According to r2SCAN, C36 TaZn₂ has a hull distance of 0.0 meV atom⁻¹, a cohesive energy of the solid of 3.79 eV atom⁻¹, a N(EF) of 0.30 per eV per atom, a band value of the electronic specific heat coefficient of 2.10 mJ/(mol K²), a calculated density of 11.86 g/cc and a formation energy E_f calculated with spin–orbit coupling (SOC) of -0.160 eV atom⁻¹.

At the r2SCAN level, TiV2Rh (F-43m) shows a hull distance of 67 meV atom⁻¹, a cohesive energy of the solid of 5.25 eV atom⁻¹, a N(EF) of 0.60 per eV per atom, a band value of the electronic specific heat coefficient of 5.68 mJ/(mol K²) and a calculated density of 7.41 g/cc.

According to r2SCAN, Fe2 Ge2 Sm1 (I4/mmm) has a hull distance of 0.0 meV atom⁻¹, a N(EF) of 0.36 per eV per atom, a band value of the electronic specific heat coefficient of 4.25 mJ/(mol K²), a calculated density of 7.88 g/cc and a non-4f contribution to the total magnetic moment of 5.31 μB per formula unit.

According to r2SCAN, Np1 P5 Y4 (Immm) has a hull distance of 0.0 meV atom⁻¹, a cohesive energy of the solid of 5.58 eV atom⁻¹, a N(EF) of 0.11 per eV per atom, a band value of the electronic specific heat coefficient of 2.6 mJ/(mol K²), a calculated density of 5.37 g/cc and a formation energy E_f calculated with spin–orbit coupling (SOC) of -1.799 eV atom⁻¹.

According to PBEsol+DMFT, C1 Mo1 O2 Ta2 (Pm) has a Sommerfeld coefficient γ of 9.090 mJ/(mol K²).

At the PBEsol+DMFT level, the (101̄1) surface plane of Co2 Ni2 Pt1 (R3̄m) (slab thickness = 4.4 Å) shows a Sommerfeld coefficient γ of 178.00 mJ/(mol K²).

According to r2SCAN, Cu1 Sc2 Zn1 (Fm3̄m) has a hull distance of 11 meV atom⁻¹, a cohesive energy of the solid of 3.68 eV atom⁻¹, a N(EF) of 0.69 per eV per atom, a band value of the electronic specific heat coefficient of 6.48 mJ/(mol K²) and a calculated density of 5.12 g/cc.

At the r2SCAN level, Al4 Au3 Pd1 Sr2 (P4̄m2) shows a hull distance of 16 meV atom⁻¹, a cohesive energy of the solid of 3.96 eV atom⁻¹, a N(EF) of 0.45 per eV per atom, a band value of the electronic specific heat coefficient of 10.7 mJ/(mol K²), a calculated density of 7.78 g/cc and a formation energy E_f calculated with spin–orbit coupling (SOC) of -0.748 eV atom⁻¹.